DFT results

| crystal | space group | system | theory | remark | result | experiment |
|---|---|---|---|---|---|---|
| cubic Al3Hf3N | Fd-3m, no. 227 | - | r2SCAN meta-GGA | - | EFG Vzz (Hf) -22.2 ×10²¹ V/m²; η of the EFG at Hf 0.08; magnitude of the Hf quadrupole coupling constant 1809 MHz; highest-frequency Hf NQR line 387 MHz; EFG Vzz (N) -0.35 ×10²¹ V/m²; η of the EFG at N 0.00 | - |
| rhombohedral OsBaF6 | R-3m, no. 166 | at 2.5 GPa | HSE06 hybrid DFT | - | net magnetic moment μ 0.25 μB/atom | - |
| tetragonal MnMgSe2 | P4/mmm, no. 123 | 3 + 3 superlattice | PET-OMat-S (machine-learned potential) | not the ground state | formation energy per atom -0.80 eV atom⁻¹ | - |
| ZrHg2In | P4/mmm | - | r2SCAN meta-GGA | - | ρ × λ (worst axis) 20.6 ×10⁻¹⁶ Ω m² | - |
| monoclinic PaFeCsN3 | P21/m, no. 11 | - | r2SCAN meta-GGA | - | first-neighbor distance r(Fe–N) 1.87 Å; first-neighbor distance r(Pa–N) 2.25 Å; first-neighbor distance r(Cs–N) 3.23 Å | - |
| Bi2Ge3O9 | P63/m | electrons | r2SCAN + SOC | - | S (300 K, doping 1e+18 cm⁻³) -538 μV K⁻¹; S (300 K, doping 1e+19 cm⁻³) -342 μV K⁻¹; S (300 K, doping 1e+20 cm⁻³) -170 μV K⁻¹; S (300 K, doping 1e+21 cm⁻³) -62 μV K⁻¹ | - |
| (110) tetragonal ordered MgSe0.5Te0.5 surface | I-42d, no. 122 | 4.4 Å film | r2SCAN+D4 | - | computed lowest direct band-gap energy E_dir 3.619 eV | - |
| Ag(100) contact to single-layer TiS3 | - | - | r2SCAN+rVV10 | - | work of adhesion W_adh for rigid separation 0.785 J m-2; interface distance d 2.59 Å; contact work function 4.29 eV; vacuum-level shift ΔE_vac upon sheet adsorption 0.631 eV | - |
| orthorhombic Al2La3Sr | Pmc21, no. 26 | - | r2SCAN meta-GGA | - | average volume per atom 31.8 A^3/atom | - |
| (101) tetragonal Ba8Sb4H2O surface | I4/mmm, no. 139 | BaO-terminated, with Ba beneath, from the bulk band edges | r2SCAN+rVV10 | - | conduction band minimum below the vacuum level 1.48 eV | - |
| triclinic C16H12CdN10O6 | P-1, no. 2 | - | r2SCAN+rVV10 | - | C44 4.5 GPa; C55 5.0 GPa; C66 10.9 GPa; C14 0.5 GPa; C15 -7.9 GPa; C16 -2.8 GPa | - |
| tetragonal Co4MgP2 | P42/mnm, no. 136 | - | r2SCAN meta-GGA | - | g(EF) 0.58 per eV per atom | - |
| rock-salt PbTe | - | +2.4% uniaxial strain along [111] | DD-RSH-CAM | - | computed energy band gap 0.84 eV | unstrained PbTe (cubic, Fm-3m): band gap = 0.29 eV (300 K) |
| monoclinic CdLiKO2 | C2/m, no. 12 | - | r2SCAN meta-GGA | - | average volume per atom 15.2 A^3/atom | - |
| monoclinic BaB2Se4 | Cc, no. 9 | - | r2SCAN+rVV10 | - | formation energy per atom -0.87 eV atom⁻¹ | - |
| AlB2-type YSi2(10-10) grown on orthorhombic InGaN2(100) [wurtzite (11-20)] | - | - | r2SCAN+rVV10 | this method failed a lab check: work of separation | interface separation energy 2.33 J m-2 | - |
| orthorhombic Sr5Ge2Te2 | Cmce, no. 64 | - | r2SCAN+rVV10 | - | Ge–Ge nearest-neighbor distance 2.74 Å; first-neighbor distance r(Sr–Ge) 3.25 Å; first-neighbor distance r(Sr–Te) 3.36 Å | - |
| cubic LiBr(100) deposited on orthorhombic Bi2S3(100) | - | - | r2SCAN+rVV10 with HSE06 band edges | - | ΔEv (film relative to the substrate) -0.837 eV; ΔEc (film relative to the substrate) 3.67 eV | - |
| InGa7O12 | P-1 | In on Ga's site, site 2i at 0.28 0.04 0.04, in the growth that favours it most | r2SCAN with HSE06 band edges | - | formation energy for EF in the middle of the band gap 0.30 eV | - |
| Hf3Ni7 | P-1 | (11-1) surface, no spin | r2SCAN meta-GGA | - | specific surface energy 2.42 J m-2 | - |
| AgNi deposited on HfO2 | - | - | r2SCAN with HSE06 band edges | a learned potential made the glass; doubtful | barrier height ΦBp 3.79 eV | - |
| trigonal Ni2Sb2Se5 | P3m1, no. 156 | - | r2SCAN+rVV10 | - | D_calc 6.35 g/cm³; ΔE vs. competing phases 59 meV/atom; atomization energy per atom 3.49 eV atom⁻¹; density of states at the Fermi energy 0.05 per eV per atom | - |
| orthorhombic Ba2Ge | Pnma, no. 62 | boron on the germanium site, in the growth that favours it most | r2SCAN with HSE06 band edges | further charges may be stable | defect formation energy at the valence band maximum (q = +3) 1.91 eV; defect formation energy at the valence band maximum (q = +2) 1.81 eV | - |
| monoclinic Al2Se3S2 | Cm, no. 8 | -2% uniaxial strain along [010] | DFT (PBEsol) | - | directional harmonic mean hole mass ⟨1/mh*⟩⁻¹ 2.078 m_0; strain-induced change in total energy 3.044 meV/atom; tension-positive uniaxial stress -2.072 GPa | - |
| monoclinic CrBiO3 | P21/c, no. 14 | - | r2SCAN+U | - | formation energy per atom -1.83 eV atom⁻¹ | - |
| matlockite-type SrClF | P4/nmm, no. 129 | small hole polaron | r2SCAN meta-GGA | - | trapping energy 1.19 eV; energy level above the valence band maximum 2.98 eV; distortion energy E_dist 1.79 eV; activation energy for hopping 0.33 eV | - |
| tetragonal Ru3V2Ti | P4/mmm, no. 123 | - | r2SCAN meta-GGA | - | first-neighbor distance r(V–Ru) 2.60 Å; first-neighbor distance r(Ti–Ru) 2.63 Å | - |
| rhombohedral Al4CuAg2 | R3m, no. 160 | -1% biaxial strain in the (0001) plane | DFT (PBEsol) | - | average volume per atom 15.2 A^3/atom | - |
| trigonal CrMnNaF6 | P321, no. 150 | - | r2SCAN+U | without LO-TO splitting | highest Γ-point phonon frequency 575 1/cm | - |
| tetragonal TcCs3F7 | P4/mbm, no. 127 | - | r2SCAN meta-GGA | - | separation of the two highest valence bands in the VBM spin channel 0.00 eV; energy distance to the opposite-spin VBM 0.66 eV | - |
| BaCe2O4 | Pnma | at 300 K | r2SCAN+U | - | cutoff frequency for 50% of the phonon heat transport in 100 nm grains 63 1/cm; cutoff frequency for 90% of the phonon heat transport in 100 nm grains 150 1/cm | - |
| monoclinic LiBO2 | - | - | r2SCAN meta-GGA | - | n-type DOS effective mass 0.67 m_0; NC (300 K) 1.4e+19 cm⁻³; ΔE to next CB 0.55 eV; hole effective mass mp* 3.4 m_0; effective hole mass for density of states calculations 5.4 m_0; VB effective density of states at 300 K 3.1e+20 cm⁻³ | - |